Calculated properties

Formula  Space group  Method  Result
beta-copper(I) tetraiodomercurate(II)  #121  r²SCAN+rVV10  unit-cell volume (14 atoms) 449.0 Å³
Ba$_3$Te$_2$O$_9$  #166  DFT-r2SCAN  unit cell volume (hexagonal axes) 608.0 Å³; number of formula units Z 3; volume per atom 14.48 Å³
Ta2MoC3  I4/mmm  DFT-r2SCAN  unit cell volume (12 atoms) 130.7 Å³
Ga$_4$P$_3$Bi  #215  HSEsol  unit cell volume 178.0 Å³; number of atoms in the cell 8